Calculated properties

Formula, Space group, Theory, Result
γ-Ag2WO4, Fd-3m, r2SCAN+U, cell volume (Z = 8) 817.6 Å³
Y3Se2, R-3m, SevenNet-0 (machine-learned potential), cell volume (hexagonal axes) 398.0 Å³; number of atoms in the cell 15
K3TaSe4, P-43m, PBE, cell volume (8 atoms) 525.6 Å³
RbB2F7, P1, r2SCAN+rVV10, cell volume (Z = 2) 288.8 Å³
LaGa2, P6/mmm, PBEsol, cell volume (3 atoms) 69.81 Å³
Hf2MoSi2, P4/mbm, PBEsol, cell volume 163.2 Å³; number of formula units Z 2
MnFe2Ni9, P-3m1, PBEsol, cell volume (12 atoms) 128.1 Å³
PtCuZnGa, F-43m, r2SCAN+rVV10, cell volume 217.0 Å³; number of atoms in the cell 16; volume per atom 13.56 Å³
Ca3Ag4Sn2, C2/m, r2SCAN, cell volume 438.7 Å³; number of formula units Z 2
RbHS, I4mm, PBE0, cell volume (6 atoms) 177.6 Å³; volume per atom 29.59 Å³
NiAg7OF, P-3m1, r2SCAN, cell volume (20 atoms) 305.2 Å³; volume per atom 15.26 Å³
MnOsSi4, P4/mmm, MACE-MPA-0 (machine-learned potential), cell volume 83.42 Å³; number of formula units Z 1; volume per atom 13.90 Å³
CdZn2O3, Imm2, PET-MAD-S 1.6 (machine-learned potential), cell volume 157.0 Å³; number of formula units Z 2
GaSi22O44(AsO4), C2, r2SCAN, cell volume (144 atoms) 1824 Å³
LuZrSbO6, P312, PBEsol, cell volume 116.3 Å³; number of atoms in the cell 9
chalcopyrite ZnGeP2, -, PET-OMat-S (machine-learned potential), cell volume (16 atoms) 327.6 Å³
PbSnZr2O6, P4/mmm, PBEsol, cell volume 141.4 Å³; number of formula units Z 1
Lu4Zr3O12, P-1, r2SCAN, cell volume 243.6 Å³; number of formula units Z 1; volume per atom 12.82 Å³
BaPbMo2O8, I-4, PBEsol, cell volume (24 atoms) 372.6 Å³
KCuBi2O2Se2, P-4m2, MACE-MPA-0 (machine-learned potential), cell volume 164.8 Å³; number of formula units Z 1
SrIn2Sn, P4/mmm, r2SCAN, cell volume (4 atoms) 113.0 Å³
TaO2(ClO2), C2, r2SCAN+rVV10, cell volume 181.1 Å³; number of atoms in the cell 12
Ta3In, P4/mmm, WC, cell volume (4 atoms) 73.98 Å³; volume per atom 18.50 Å³
B2AlN3, R3, PBE, cell volume (hexagonal axes) 270.2 Å³; number of atoms in the cell 36
Sc2Mn3Ni, R-3m, r2SCAN, "cell volume (hexagonal axes, 18 atoms) 287.5 Å³"
BaMnFe4O8, P3, r2SCAN+U, cell volume (Z = 1) 176.7 Å³
AgHTe, P213, r2SCAN, cell volume (12 atoms) 320.9 Å³
AgVO3, R-3, HSE06, "cell volume (hexagonal axes, Z = 6) 362.8 Å³; volume per atom 12.09 Å³"
Zn3Fe4O6F6, I-42m, PBE+U, cell volume (38 atoms) 553.7 Å³
Mn4CuAgGa2, Pm, PBEsol, cell volume (Z = 1) 99.59 Å³
In2BiSe, C2/m, HSE06, cell volume (8 atoms) 222.4 Å³
Te, Pm-3m, PBE, cell volume 32.51 Å³; number of atoms in the cell 1; volume per atom 32.51 Å³